First-principles data

formula; symmetry; theory; result
rhombohedral Sr2BiIn3O8; No. 160; r2SCAN; "volume of the unit cell (hexagonal axes, Z = 3) 671.6 Å³; volume per atom 15.99 Å³"
rhombohedral Ga4BP5; No. 160; HSE06; cell volume V (hexagonal axes, 30 atoms) 558.5 Å³